According to r2SCAN+rVV10, CsLi2ScI6 (R-3) has a unit cell volume (hexagonal axes, 30 atoms) of 1258 Å³.
At the r2SCAN meta-GGA level, Hf2Zr4In3C3 (C2/c) shows a unit cell volume of 870.2 Å³ and a number of formula units Z of 4.
At the MS2 level, AuCuSb (F-43m) shows a unit cell volume of 239.3 Å³ and a number of atoms in the cell of 12.
At the MACE-MPA-0 (machine-learned potential) level, CoFe (Imma) shows a unit cell volume of 93.01 Å³, a number of atoms in the cell of 8 and a volume per atom of 11.63 Å³.
At the PET-MAD-S 1.6 (machine-learned potential) level, ScSe (P63/mmc) shows a unit cell volume (Z = 2) of 82.71 Å³.
According to r2SCAN meta-GGA, ScV2Al20 (Fd-3m) has a unit cell volume of 2938 Å³ and a number of atoms in the cell of 184.
At the r2SCAN meta-GGA level, YbIrAs (P-62m) shows a unit cell volume of 161.4 Å³ and a number of atoms in the cell of 9.
According to r2SCAN meta-GGA, Hf2PdSb3 (P-4m2) has a unit cell volume of 132.7 Å³ and a number of atoms in the cell of 6.
According to OFR2, NaInO2 (R-3m) has a unit cell volume (hexagonal axes) of 148.0 Å³, a number of formula units Z of 3 and a volume per atom of 12.33 Å³.
According to r2SCAN meta-GGA, ordered In0.5Al0.5S (I4/mcm) has a unit cell volume (16 atoms) of 365.1 Å³.
According to DFT (PBEsol), Ti6Al3C2N (Cm) has a unit cell volume of 320.8 Å³, a number of atoms in the cell of 24 and a volume per atom of 13.36 Å³.
According to DFT (PBEsol), ordered PbCdS1.5Te0.5 (R3m) has a unit cell volume (hexagonal axes) of 738.7 Å³ and a number of atoms in the cell of 24.
According to r2SCAN meta-GGA, Sc2O2S (P-3m1) has a unit cell volume of 67.60 Å³, a number of formula units Z of 1 and a volume per atom of 13.52 Å³.
At the r2SCAN+SOC level, TaHf6 (I4/mmm) shows a unit cell volume of 304.8 Å³ and a number of atoms in the cell of 14.
At the r2SCAN meta-GGA level, SrCu2Si2P2 (Immm) shows a unit cell volume (14 atoms) of 265.3 Å³ and a volume per atom of 18.95 Å³.
According to r2SCAN+rVV10, IrTe2Cl (R3m) has a unit cell volume (hexagonal axes) of 334.8 Å³ and a number of atoms in the cell of 12.